DFT results

* melt-quenched amorphous Co$_{55}$B$_{22}$Al$_{18}$Sc$_{5}$: r2SCAN (remark: a learned potential made the glass) vibrational contribution to the entropy at 300 K 2.75 k_B per atom, ZPVE 53.8 meV atom⁻¹
* glassy Si$_{35}$B$_{30}$C$_{35}$ (ρ = 2.308 g/cm³): r²SCAN+rVV10 (remark: a learned potential made the glass) vibrational contribution to the entropy at 300 K 1.30 k_B per atom, ZPVE 103 meV atom⁻¹
* glassy 79In$_{2}$O$_{3}$·21Ga$_{2}$O$_{3}$: r²SCAN+rVV10 (remark: a learned potential made the glass) vibrational contribution to the entropy at 300 K 2.63 k_B per atom, ZPVE 62.0 meV atom⁻¹
* glassy Ge$_{48}$Se$_{40}$Te$_{12}$: r²SCAN+rVV10 (remark: a learned potential made the glass) vibrational contribution to the entropy at 300 K 4.98 k_B per atom, ZPVE 25.1 meV atom⁻¹
* amorphous In50Ga23Sn18Zn9 oxide: r²SCAN+rVV10 (remark: a learned potential made the glass) vibrational contribution to the entropy at 300 K 2.56 k_B per atom, ZPVE 64.1 meV atom⁻¹
* amorphous Ge36As27P7Te30: r²SCAN+rVV10 (remark: a learned potential made the glass) vibrational contribution to the entropy at 300 K 4.87 k_B per atom, ZPVE 26.6 meV atom⁻¹
* glassy 56.9Al$_{2}$O$_{3}$-26.6La$_{2}$O$_{3}$-16.5SiO$_{2}$ (mol%): r²SCAN+rVV10 (remark: a learned potential made the glass) vibrational contribution to the entropy at 300 K 2.09 k_B per atom, ZPVE 80.9 meV atom⁻¹
* amorphous As13Te63Se24: r²SCAN+rVV10 (remark: a learned potential made the glass) vibrational contribution to the entropy at 300 K 5.88 k_B per atom, ZPVE 19.1 meV atom⁻¹
* amorphous Si83B17 oxide: r²SCAN+rVV10 (remark: a learned potential made the glass; the cells have voids) vibrational contribution to the entropy at 300 K 1.68 k_B per atom, ZPVE 109 meV atom⁻¹
* glassy Si$_{0.56}$Zr$_{0.24}$Al$_{0.2}$O$_{0.76}$N$_{0.76}$: r²SCAN+rVV10 (remark: a learned potential made the glass) vibrational contribution to the entropy at 300 K 1.62 k_B per atom, ZPVE 96.1 meV atom⁻¹
* amorphous Hf74Ti26 oxide: r²SCAN+rVV10 (remark: a learned potential made the glass) vibrational contribution to the entropy at 300 K 2.33 k_B per atom, ZPVE 69.7 meV atom⁻¹
* glassy 70SiO$_{2}$-20GeO$_{2}$-10SrO (mol%): r²SCAN+rVV10 (remark: a learned potential made the glass) vibrational contribution to the entropy at 300 K 1.94 k_B per atom, ZPVE 95.5 meV atom⁻¹